Calculated properties

BeCN$_2$ in P1 by r2SCAN+rVV10, averaged at 300 K -> average hole effective mass 1.32 m0
Y$_2$CS in R$\bar{3}$m by r²SCAN -> volumetric mass density 4.83 g cm⁻³, crystal binding energy relative to isolated atoms 6.24 eV per atom